First-principles data

GaN with an a-Ga₀.₆Dy₀.₄O₁.₅ overlayer by r²SCAN with hybrid band edges (remark: a learned potential made the glass; 4f levels left out) -> hole injection barrier 1.396 eV
crystalline Mo on amorphous HfSiO4 with 2 O/nm² between them by r²SCAN with HSE06 band edges (remark: a learned potential made the glass; doubtful) -> p-type Schottky barrier height 4.291 eV
Hf₃In gate electrode on a-HfO₂ by r²SCAN with HSE06 band edges (remark: a learned potential made the glass; doubtful) -> p-type Schottky barrier height 4.29 eV
Al₃Ta gate electrode on a-ZrO₂ by r²SCAN with HSE06 band edges (remark: a learned potential made the glass; doubtful) -> p-type Schottky barrier height 4.26 eV